{"compound": "KO3Br", "space_group": "#160", "method": "PBEsol", "unit cell volume (hexagonal axes) [Å³]": 249.8, "number of atoms in the cell": 15, "volume per atom [Å³]": 16.65}
{"compound": "CaZrN2", "space_group": "#166", "method": "PBEsol", "unit cell volume (hexagonal axes) [Å³]": 155.8, "number of atoms in the cell": 12}
{"compound": "CoNi3Au3In3", "space_group": "#156", "method": "PBEsol", "unit cell volume [Å³]": 162.5, "number of atoms in the cell": 10}
{"compound": "Sr2ZrMnO6", "space_group": "#225", "method": "PBE+U", "unit cell volume (40 atoms) [Å³]": 511.6}
{"compound": "CaY2O4", "space_group": "#227", "method": "r²SCAN", "unit cell volume (56 atoms) [Å³]": 887.7}
{"compound": "Ba2BiTaO6", "space_group": "#148", "method": "r²SCAN", "unit cell volume (hexagonal axes, 30 atoms) [Å³]": 473.7}
{"compound": "SnZn3Te4", "space_group": "#123", "method": "PBE", "unit cell volume [Å³]": 210.2, "number of atoms in the cell": 8}
{"compound": "Ca7Pt24SnO48", "space_group": "#65", "method": "r²SCAN", "unit cell volume (Z = 2) [Å³]": 1907}
{"compound": "Mg3HgTl2", "space_group": "#194", "method": "r²SCAN", "unit cell volume [Å³]": 283.0, "number of atoms in the cell": 12}
{"compound": "SrMg5Se2S4", "space_group": "#5", "method": "PET-OMAD-S (machine-learned potential)", "unit cell volume [Å³]": 475.4, "number of formula units Z": 2}
{"compound": "Ag2PdSnF8", "space_group": "#2", "method": "r²SCAN", "unit cell volume [Å³]": 180.9, "number of formula units Z": 1, "volume per atom [Å³]": 15.07}
{"compound": "Ca2HfZrP4", "space_group": "#10", "method": "HSE06", "unit cell volume [Å³]": 168.3, "number of formula units Z": 1, "volume per atom [Å³]": 21.04}